lonsdaleite Si, electrons as charge carriers
functional: PBEsol on HSE06 bands
remark: The power factor isn't converged with the carriers' mesh of wavevectors
drift mobility at 300 K: 670 cm²/(V s)
weighted mobility at 300 K: 700 cm²/(V s)
diffusion coefficient at 300 K: 17 cm²/s
momentum relaxation time at 300 K: 110 fs
acoustic branches share of resistance to nearest 5 percent: 50
conductivity mass at 300 K: 0.28 m_e